First-principles data

- baddeleyite-type HfO$_2$, Ca dopant on a Hf site neighboring a C dopant on an O site: DFT-HSE06 net spin moment (charge +2) 0 μB, net spin moment (charge 0) 2 μB, net spin moment (charge -1) 1 μB, net spin moment (charge -3) 1 μB, net spin moment (charge -4) 0 μB